| compound | space group | theory | unit-cell volume [Å³] | number of atoms in the cell | volume per atom [Å³] |
|---|---|---|---|---|---|
| CsKH2I4 | I422, #97 | DFT-HSE06 | 650.3 | 16 | 40.65 |